First-principles data

According to r2SCAN, against HSE06's band edges, Ge_P in ZnAlPS (R3m, rhombohedral) has an acceptor ionization energy ΔE_A from the valence band edge of 1.19 eV and an ionization energy of the deepest defect level, measured from the nearer band edge of 1.19 eV.
At the r2SCAN, against HSE06's band edges level, Va_S in GeSi2S6 (C2/c, monoclinic) shows an acceptor ionization energy ΔE_A from the valence band edge of 2.24 eV.